Simulation summary

With r2SCAN meta-GGA, we obtain for BaPr2PdO5 (P4/mbm) a stiffness matrix element C11 of 200 GPa, a stiffness matrix element C12 of 102 GPa, a stiffness matrix element C13 of 82.1 GPa, a stiffness matrix element C33 of 246 GPa, a stiffness matrix element C44 of 47.6 GPa and a stiffness matrix element C66 of 74.5 GPa.
Calculations on CuMgTi(PO4)3 (R3c) with r2SCAN meta-GGA yield a largest local spin moment inside an integration sphere of 1.08 μ_B, a splitting between spin-up and spin-down bands averaged over the top 1 eV of filled states of 0.009 eV, a mean spin-splitting energy over the first 1 eV of the unoccupied bands of 0.003 eV and an altermagnetic stabilisation energy, min E_other − min EAM of 12 meV per magnetic atom.
Calculations on BaSrCa4O6 (C2/m) with evGW0@PBEsol yield a calculated min. direct gap of 5.146 eV.
With r2SCAN+rVV10, we obtain for Eu2(C4O4)2(C2O4)·4H2O (P2_1/c) a magnetic moment per atom of 0.2 μB per atom.
With r2SCAN+rVV10, we obtain for Pd2SnTe3 (P-3m1) a mean Bader charge on palladium atoms of -0.30 e, a mean Bader charge on tin atoms of 0.65 e and a mean Bader charge on tellurium atoms of -0.02 e.
Calculations on MgP2 (P43212) with r2SCAN meta-GGA yield a powder d_eff of 0.00 pm/V and a maximum SHG coefficient d for parallel pump and harmonic polarizations of 0.00 pm/V.
Calculations on Pt_Ta in Ta2Si (I4/mcm) (1 in 16) with SevenNet-0 (machine-learned potential) yield a substitutional energy of 0.3 eV.
Calculations on F_S in AgTaS3 (Cmcm) (site 4c at 0 0.9 0.25, in the growth that favours it most) with r2SCAN with HSE06 band edges yield a defect formation energy E^f for a mid-gap Fermi level of 1.26 eV.
Calculations on In3Se2S2 (C2/m) with Meep, on r2SCAN+rVV10 with the gap of HSE06 yield a dense L/S contrast of the mask of 96.2 % and a mask ΔBF between two pitches of 5.7 nm.
With r2SCAN meta-GGA, we obtain for V_Zr⁰ in ZrGeO4 (I4_1/a) (Zr-rich) a ΔM_tot of 0.0 μ_B.
With r2SCAN+rVV10, we obtain for the ZrSiSe/single-layer WSSe (S side down) junction an unrelaxed work of separation W_sep of 0.292 J m-2, an interlayer spacing at the contact of 3.366 Å, a work function Φ of the contact of 4.915 eV and a vacuum level change (sheet-covered minus bare surface) of -0.643 eV.
With r2SCAN meta-GGA, we obtain for LaNiRuAs2 (P4/nmm) a density of states at the Fermi energy of 0.67 per eV per atom.